TiAl2PbO6 in P4/mmm was studied in SevenNet-0+D3(BJ) (machine-learned potential), where its cell volume (Z = 1) equals 101.6 Å³.
CaH2O2 in P-3m1 was studied in r2SCAN+D3(BJ), where its unit cell volume equals 52.44 Å³ and its number of atoms in the cell equals 5.
Within DFT-PBE, MoTiN in I41md is found to have a unit-cell volume of 145.9 Å³ and a number of atoms in the cell of 12.
nickel (Ni) in Im-3m was studied in SevenNet-l3i5 (machine-learned potential), where its cell volume equals 21.73 Å³, its number of atoms in the cell equals 2 and its volume per atom equals 10.86 Å³.
tungsten digermanide (WGe2) in Pnma was studied in DFT (r2SCAN), where its unit cell volume (12 atoms) equals 188.9 Å³.
SnBa2CsS4Cl in P21/c was studied in PBE+D3, where its unit cell volume (Z = 4) equals 1103 Å³.
AgTiAl2 in P-6m2 was studied in AM05, where its unit-cell volume (4 atoms) equals 64.13 Å³ and its volume per atom equals 16.03 Å³.
Within r2SCAN+rVV10, antimony arsenide (SbAs) in Pmna is found to have a unit cell volume (Z = 4) of 219.0 Å³.
AgAlSe2O8 in C2/m was studied in DFT (r2SCAN), where its conventional cell volume equals 311.3 Å³ and its number of atoms in the cell equals 24.
Within r2SCAN+rVV10, UBi3Tl3Se8 in R-3m is found to have a volume of the conventional unit cell (hexagonal axes) of 1400 Å³ and a number of atoms in the cell of 45.
Within AM05, Li3NiCoMnO6 in C2 is found to have a conventional cell volume (24 atoms) of 198.5 Å³.
VLa6N in Cmcm was studied in DFT (r2SCAN), where its conventional cell volume equals 2024 Å³ and its number of formula units Z equals 8.
Within r2SCAN+rVV10, AlTaSi38C40 in Pmm2 is found to have a cell volume V of 835.2 Å³ and a number of atoms in the cell of 80.
Within SevenNet-l3i5 (machine-learned potential), PtB in I4/mmm is found to have a cell volume V of 109.0 Å³ and a number of atoms in the cell of 8.
Within DFT-PBEsol, CuAgGeS3 in Cm is found to have a volume of the unit cell of 236.1 Å³ and a number of atoms in the cell of 12.
Ti4Ba3O9 in C2 was studied in r2SCAN+U, where its unit cell volume equals 433.0 Å³ and its number of atoms in the cell equals 32.
Within DFT-PBEsol, Nb2Ti3HfN6 in P3m1 is found to have a unit cell volume (12 atoms) of 120.8 Å³.
Within PET-OMat-S (machine-learned potential), Ag3YLa2Mg3 in Amm2 is found to have a unit cell volume (18 atoms) of 459.6 Å³.
Within DFT (r2SCAN), AlSc2Rb3F12 in P-1 is found to have a unit cell volume of 601.6 Å³ and a number of atoms in the cell of 36.
Within r2SCAN+U, Fe2LaSrO6 in P321 is found to have a unit cell volume (30 atoms) of 354.3 Å³.
Within PET-OMat-S+D3(BJ) (machine-learned potential), PtTi3S4Se2Te2 in P1 is found to have a unit cell volume (Z = 1) of 245.6 Å³.
Cd4GeSTe4 in I4mm was studied in DFT-PBEsol, where its cell volume V equals 534.7 Å³, its number of atoms in the cell equals 20 and its volume per atom equals 26.73 Å³.
double perovskite MnNiPr2O6 was studied in r2SCAN+U, where its unit-cell volume (Z = 2) equals 231.2 Å³.
D019 SnTi3 in P63/mmc was studied in PET-OMat-S (machine-learned potential), where its unit cell volume (8 atoms) equals 144.3 Å³.
Within DFT-PBEsol, In4N3P in P-43m is found to have a cell volume (Z = 1) of 141.4 Å³.
Al3Pt4Ti in I4/mmm was studied in hybrid DFT (HSE06), where its conventional cell volume equals 235.8 Å³, its number of atoms in the cell equals 16 and its volume per atom equals 14.74 Å³.
PtBa2 in R-3m was studied in DFT (r2SCAN), where its unit cell volume (hexagonal axes, Z = 3) equals 413.8 Å³ and its volume per atom equals 45.98 Å³.
Within DFT-PBEsol, PbFe6Si in P4/mmm is found to have a conventional cell volume of 97.12 Å³, a number of formula units Z of 1 and a volume per atom of 12.14 Å³.
Within r2SCAN+rVV10, Tm2LaCs3Se6 in C2/m is found to have a volume of the unit cell (24 atoms) of 780.0 Å³ and a volume per atom of 32.50 Å³.
Sn2AcKSe4 in I4/mmm was studied in DFT (r2SCAN), where its unit cell volume (Z = 2) equals 484.1 Å³.
VZrSb in I4/mmm was studied in rSCAN, where its unit cell volume (Z = 4) equals 233.8 Å³.
Rh5Cu in P4/mmm was studied in vdW-DF-cx, where its conventional cell volume equals 79.74 Å³ and its number of atoms in the cell equals 6.